{"formula": "rhombohedral ZrTaC2", "sg": "R-3m", "xc": "DFT-r2SCAN", "rms displacement along one axis at 0 K (Zr) [Å]": 0.031, "rms displacement along one axis at 0 K (Ta) [Å]": 0.027, "rms displacement along one axis at 0 K (C) [Å]": 0.050}
{"formula": "TiAl2", "sg": "I41/amd", "xc": "DFT-r2SCAN", "rms displacement along one axis at 0 K (Ti) [Å]": 0.041, "rms displacement along one axis at 0 K (Al) [Å]": 0.049}
{"formula": "YSc(AsO4)2", "sg": "I-4m2", "xc": "DFT-r2SCAN", "rms displacement along one axis at 0 K (Y) [Å]": 0.033, "rms displacement along one axis at 0 K (Sc) [Å]": 0.043, "rms displacement along one axis at 0 K (As) [Å]": 0.033, "rms displacement along one axis at 0 K (O) [Å]": 0.059}
{"formula": "rhombohedral MgMnSc4S8", "sg": "R3m", "xc": "DFT-r2SCAN", "rms displacement along one axis at 0 K (Mg) [Å]": 0.058, "rms displacement along one axis at 0 K (Mn) [Å]": 0.053, "rms displacement along one axis at 0 K (Sc) [Å]": 0.049, "rms displacement along one axis at 0 K (S) [Å]": 0.053}
{"formula": "monoclinic CaY2Te4", "sg": "P2/m", "xc": "r²SCAN+rVV10", "rms displacement along one axis at 0 K (Ca) [Å]": 0.054, "rms displacement along one axis at 0 K (Y) [Å]": 0.042, "rms displacement along one axis at 0 K (Te) [Å]": 0.040}
{"formula": "Fe3Ni4", "sg": "Immm", "xc": "DFT-r2SCAN", "rms displacement along one axis at 0 K (Fe) [Å]": 0.040, "rms displacement along one axis at 0 K (Ni) [Å]": 0.040}
{"formula": "monoclinic Na3Mn2SbO6", "sg": "C2/m", "xc": "r²SCAN+U", "rms displacement along one axis at 0 K (Na) [Å]": 0.062, "rms displacement along one axis at 0 K (Mn) [Å]": 0.043, "rms displacement along one axis at 0 K (Sb) [Å]": 0.030, "rms displacement along one axis at 0 K (O) [Å]": 0.055}
{"formula": "VO(PO4)", "sg": "P4/n", "xc": "r²SCAN+rVV10", "rms displacement along one axis at 0 K (V) [Å]": 0.038, "rms displacement along one axis at 0 K (P) [Å]": 0.039, "rms displacement along one axis at 0 K (O) [Å]": 0.058}
{"formula": "tetragonal CrTiMoO6", "sg": "P4_2nm", "xc": "r²SCAN+U", "rms displacement along one axis at 0 K (Cr) [Å]": 0.035, "rms displacement along one axis at 0 K (Ti) [Å]": 0.043, "rms displacement along one axis at 0 K (Mo) [Å]": 0.033, "rms displacement along one axis at 0 K (O) [Å]": 0.053}
{"formula": "Lu5Y3O12", "sg": "I212121", "xc": "DFT-r2SCAN", "rms displacement along one axis at 0 K (Lu) [Å]": 0.028, "rms displacement along one axis at 0 K (Y) [Å]": 0.034, "rms displacement along one axis at 0 K (O) [Å]": 0.053}
{"formula": "tetragonal ZnGaAlTe4", "sg": "I-4", "xc": "r²SCAN+rVV10", "rms displacement along one axis at 0 K (Zn) [Å]": 0.050, "rms displacement along one axis at 0 K (Ga) [Å]": 0.045, "rms displacement along one axis at 0 K (Al) [Å]": 0.054, "rms displacement along one axis at 0 K (Te) [Å]": 0.041}
{"formula": "monoclinic Ga2CrMoO6", "sg": "C2/c", "xc": "r²SCAN+U", "rms displacement along one axis at 0 K (Ga) [Å]": 0.036, "rms displacement along one axis at 0 K (Cr) [Å]": 0.036, "rms displacement along one axis at 0 K (Mo) [Å]": 0.031, "rms displacement along one axis at 0 K (O) [Å]": 0.053}
{"formula": "Dy3BeCrS7", "sg": "P63", "xc": "DFT-r2SCAN", "rms displacement along one axis at 0 K (Dy) [Å]": 0.035, "rms displacement along one axis at 0 K (Be) [Å]": 0.068, "rms displacement along one axis at 0 K (Cr) [Å]": 0.041, "rms displacement along one axis at 0 K (S) [Å]": 0.050}
{"formula": "matlockite-type barium hydride chloride", "xc": "DFT-r2SCAN", "rms displacement along one axis at 0 K (Ba) [Å]": 0.040, "rms displacement along one axis at 0 K (H) [Å]": 0.147, "rms displacement along one axis at 0 K (Cl) [Å]": 0.062}
{"formula": "cubic ZrFeIrAl", "sg": "F-43m", "xc": "DFT-r2SCAN", "rms displacement along one axis at 0 K (Zr) [Å]": 0.031, "rms displacement along one axis at 0 K (Fe) [Å]": 0.039, "rms displacement along one axis at 0 K (Ir) [Å]": 0.027, "rms displacement along one axis at 0 K (Al) [Å]": 0.047}
{"formula": "tetragonal Cu2MgO4", "sg": "I4_1/amd", "xc": "DFT-r2SCAN", "rms displacement along one axis at 0 K (Cu) [Å]": 0.039, "rms displacement along one axis at 0 K (Mg) [Å]": 0.053, "rms displacement along one axis at 0 K (O) [Å]": 0.057}